Calculated properties

Within r2SCAN+rVV10, P4/mmm TiAlN₂(001) [rock salt (100)] on P4̄m2 HgCdTe₂(001) [zincblende (100)] is found to have a shortest nearest-neighbour distance across the interface of 2.76 Å and an interface dipole barrier of -2.63 eV.